Li3ScCl6 (C2/m) / r2SCAN / mass per unit volume: 2.24 g/cm^3 / decomposition energy (negative if stable): 13 meV/atom / cohesive energy E_c: 3.86 eV per atom